Simulation summary

PBEsol predicts that RhCuAl₄ (space group P4/mmm) has a unit-cell volume of 98.03 Å³ and a number of formula units Z of 1.
vdW-DF-cx gives TiPt₂Al₅ (space group I4/mmm) a unit cell volume of 242.4 Å³, a number of formula units Z of 2 and a volume per atom of 15.15 Å³.
PBE predicts that rhombohedral KAsF₆ has a cell volume (hexagonal axes, Z = 3) of 372.1 Å³.
PBE gives HfTiO4 (space group R-3m) a unit cell volume (hexagonal axes, 18 atoms) of 184.2 Å³.
r2SCAN+rVV10 gives sudovikovite (PtSe₂) a unit-cell volume of 63.48 Å³ and a number of atoms in the cell of 3.
r²SCAN gives Zr₄Mn₃Fe₃Pd₂ (space group P6̄m2) a unit cell volume of 196.8 Å³ and a number of formula units Z of 1.
PBEsol gives SrAl₂HfO₆ (space group I4̄2m) a unit-cell volume (20 atoms) of 201.1 Å³.
r2SCAN+rVV10 gives NbFe₄Au (space group F4̄3m) a unit cell volume of 320.6 Å³ and a number of atoms in the cell of 24.
r²SCAN predicts that InGaNAs (space group P3m1) has a cell volume V (4 atoms) of 75.93 Å³.
r²SCAN gives RhSi (space group Pnma) a cell volume (Z = 4) of 109.3 Å³ and a volume per atom of 13.66 Å³.
r2SCAN+rVV10 predicts that WVTe₄ (space group Amm2) has a volume of the conventional unit cell (12 atoms) of 310.7 Å³.
PBEsol predicts that Hf₂As₂Se (space group P3̄m1) has a unit-cell volume of 106.8 Å³, a number of formula units Z of 1 and a volume per atom of 21.36 Å³.
rigid-ion Morse (force field) gives Sr₃Sn₂O₇ (space group Cmcm) a unit cell volume (48 atoms) of 689.8 Å³ and a volume per atom of 14.37 Å³.
r2SCAN+D4 gives NaCl-type LaN a volume of the conventional unit cell (8 atoms) of 148.1 Å³ and a volume per atom of 18.51 Å³.
r²SCAN gives ZrMn₆GaPb₅ (space group P6̄m2) (remark: not the ground state) a unit cell volume of 267.1 Å³ and a number of atoms in the cell of 13.
r2SCAN+rVV10 gives NH₄CoCl₃ (space group P6₃) a conventional cell volume of 243.4 Å³, a number of atoms in the cell of 18 and a volume per atom of 13.52 Å³.
PBEsol predicts that NbMoPt₆ (space group P6̄m2) has a volume of the conventional unit cell (Z = 1) of 121.5 Å³.
HSE06+D3 predicts that Tl2O3 (space group Ia-3) has a conventional cell volume of 1146 Å³ and a number of atoms in the cell of 80.
PBEsol gives Ga₂PN (space group P4̄m2) a conventional cell volume of 61.49 Å³ and a number of atoms in the cell of 4.
rSCAN predicts that GaAl₂Sb₃ (space group P3m1) (remark: doubtful: the cell isn't fully relaxed) has a cell volume V of 352.0 Å³ and a number of formula units Z of 2.
PBE predicts that Ru2ZnGe (space group P4/mmm) has a unit cell volume (Z = 1) of 55.50 Å³ and a volume per atom of 13.88 Å³.
EAM (force field) gives Ta (space group Im3̄m) a unit cell volume of 36.02 Å³ and a number of atoms in the cell of 2.
r²SCAN predicts that BiCrO₃ (space group R3c) has a unit-cell volume (hexagonal axes) of 357.3 Å³ and a number of atoms in the cell of 30.
MACE-MPA-0+D3(BJ) (machine-learned potential) gives MgSnO2 (space group Imma) a unit cell volume of 258.6 Å³ and a number of formula units Z of 4.
PBEsol predicts that NbRuNiAl (space group I4̄m2) has a unit cell volume (Z = 2) of 110.5 Å³.
HISS predicts that Cd₂Hg₂SSe₃ (space group Pm) has a conventional cell volume of 222.2 Å³, a number of formula units Z of 1 and a volume per atom of 27.78 Å³.
HSE06 gives LiTaOsSn (space group F4̄3m) a volume of the unit cell of 249.7 Å³ and a number of atoms in the cell of 16.
r²SCAN gives LiGa₃As₂Se₂ (space group P4̄m2) a unit-cell volume (8 atoms) of 183.9 Å³ and a volume per atom of 22.99 Å³.
PET-OMat-S (machine-learned potential) predicts that TaVSe5 (space group I4mm) has a cell volume of 532.1 Å³ and a number of atoms in the cell of 14.
B3LYP gives La₄FeSb₂Se₁₀ (space group Pbcm) a unit cell volume (68 atoms) of 1860 Å³.
PBEsol predicts that In₄FeRu₃Ga₄ (space group Imm2) has a unit cell volume of 390.1 Å³ and a number of formula units Z of 2.
PET-OMat-S (machine-learned potential) predicts that Mg2SeTe (space group R3m) has a volume of the unit cell (hexagonal axes) of 367.2 Å³ and a number of formula units Z of 3.